DFT results

compound, space group, case, functional, remark, result, experiment
Pt₃Ag₂Cu₂, "I4mm, #107", -, LDA, doubtful: it includes the strain energy of another functional's geometry, ΔEf 0.00 eV atom⁻¹, -
NbFeNiSi₂, "I-4m2, #119", -, MACE-MPA-0 (machine-learned potential), -, lowest Γ-point phonon frequency excluding acoustic modes (imaginary reported as negative) 119.8 cm⁻¹, -
V2MoFe, P4/mmm, -, r²SCAN, -, NN V–Fe separation 2.59 Å; NN V–Mo separation 2.62 Å, -
NiPd₄Al₅, "P4/mmm, #123", on the lattice of NiCu4Al5, LAK, -, "near-Fermi-level density of states (DOS, window half-width ≈ 0.2 eV) 0.304 states/eV per atom", -
I4/mcm W2B(001) on I-4 Cu2ZnSnS4(100), -, -, r2SCAN+rVV10, -, minimum distance across the interface d_min 2.47 Å; interfacial dipole shift 0.41 eV, -
Ta₂MoPd, "P4/mmm, #123", -, r²SCAN, -, B0 226 GPa, -
ScAg₂Au₈, "C2/m, #12", -, r²SCAN, -, ρλ along the worst axis 19.0 ×10⁻¹⁶ Ω m², -
CdZnSe₂, "P-4m2, #115", electrons as charge carriers, r2SCAN+SOC, -, Seebeck coefficient α for a doping density of 1e+18/cm³ at 300 K -219 uV/K; Seebeck coefficient α for a doping density of 1e+19/cm³ at 300 K -75 uV/K, -
ZnSb₂, "P4₁2₁2, #92", "temperature: 600, bands: hse06, carriers: electrons, doping: 19", phonons at Γ and the response to a field (r2SCAN), -, zero-frequency dielectric constant ε(0) given to AMSET 13.6; effective polar phonon energy 20 meV, -
DyCuOSe, P4/nmm, -, r2SCAN+SOC, -, "thermoelectric power of the undoped crystal parallel to the a axis at 900 K -530 uV/K; c-axis Seebeck coefficient αc (undoped, T = 900 K) -842 uV/K", -
HoAgTe₂, "P-42₁m, #113", p-type transport, r2SCAN+SOC, "The undoped crystal's own electrons and holes change the coefficient by 10 μV/K or more up to 10¹⁸ per cm³ at 900 K, and the second set's often at heavier doping and lower temperature too. Those values hang on the gap, and on giving electrons and holes the same relaxation time. r2SCAN usually makes a gap too narrow. In the DFT code and without spin-orbit coupling, HSE06 gives these bands a gap of 1.42 eV", maximum power factor divided by relaxation time at 300 K 5.9 ×10¹⁰ W/(m K² s); maximum power factor divided by relaxation time at 600 K 23 ×10¹⁰ W/(m K² s); maximum power factor divided by relaxation time at 900 K 47 ×10¹⁰ W/(m K² s), -
MgHfO3, R3c, -, HSE06, -, calculated band gap 6.96 eV, -
cubic La₂O₃(110)/cubic GeTe(110), -, -, r2SCAN+rVV10, -, interfacial work of separation 0.83 J m-2; minimum distance across the interface d_min 1.81 Å; interfacial dipole shift -2.57 eV, -
AcGaRuO₆, "P-31c, #163", -, r²SCAN, -, density-of-states mass of conduction electrons 4.3 m₀; effective density of states for electrons at T = 300 K 2.2e+20 cm⁻³; energy difference from the first conduction band to the next with the same spin 0.00 eV; hole effective mass mh* 8.3 m₀; density-of-states mass md* for holes 11 m₀; effective density of states at the valence band edge at 300 K 8.6e+20 cm⁻³, -
C₁₀H₁₆Li₄N₂O₁₀, "P-1, #2", -, r2SCAN+rVV10, -, mh* (4° from b*) 9.9 m₀; hole effective mass at 15° from the a axis 19 m₀; hole effective mass at 12° from the c axis 32 m₀, -
rocksalt baria, -, at 4 GPa, PBEsol, -, total (electronic + ionic) dielectric constant 65.3, BaO (Fm-3m) at ambient pressure: static permittivity 34 (298 K)
Ca₂Ru₇O₁₈, "P-1, #2", -, r2SCAN shifted to the HSE06 gap, -, "calculated absorption onset relative to the band gap 0.05 eV; E_onset (direct absorption, α = 10/μm) 1.26 eV; α at 589 nm (direct transitions only) 39 per μm; ideal solar cell efficiency for a 0.5 μm thick absorber with direct absorption only 31.4 %", -
Li3Mg5GeSb3, R3m, -, r²SCAN, -, splitting of the top two valence bands 0.00 eV, -
BaY₃F₁₁, "P-1, #2", -, r²SCAN, -, E above hull 48 meV atom⁻¹; cohesion energy 6.00 eV atom⁻¹; density 5.02 g/cc, -
Sc₄C, "P-3m1, #164", -, r²SCAN, -, electric field gradient (EFG) Vzz at carbon nuclei 0.52 ×10²¹ V/m²; (Vxx − Vyy)/Vzz at the C site 0.00, -
HfGaAl, Imma, -, r²SCAN, -, plasma energy ħω_p 2.26 eV; root mean square (RMS) electron velocity on the Fermi surface 4.05 ×10⁵ m/s; resistivity–mean free path product (ρλ) 43.5 ×10⁻¹⁶ Ω m²; lowest free-carrier plasma energy 2.18 eV; largest principal plasma frequency 2.42 eV; resistivity × MFP along the best axis 40.8 ×10⁻¹⁶ Ω m², -
C49 hafnium disilicide, -, -, M06-SX, -, "near-Fermi-level density of states (DOS, window half-width ≈ 0.2 eV) 0.195 states/eV per atom", -
YAlB₄, "P4/mmm, #123", (112) surface plane, r²SCAN, -, vacuum work function 4.14 eV, -
HfNbMn2, Fm-3m, "(110) surface, 4.3 Å film", HSE06, doubtful, vacuum work function 4.03 eV, -